DFT results

Formula	Symmetry	Theory	E$_{form}$ [eV atom⁻¹]	experiment
LuYS$_{3}$	Cmcm, #63	r²SCAN	-2.35	-
OsPdAs	F$\bar{4}$3m, #216	PBEsol	0.14	-
ordered TiAuAl$_{0.75}$In$_{0.25}$	Imm2, #44	PBEsol	-0.48	-
GeO$_{2}$	Pbca, #61	HSEsol	-1.76	GeO2 (phase not stated): formation enthalpy = -551 kJ/mol, or -1.9 eV/atom (298 K)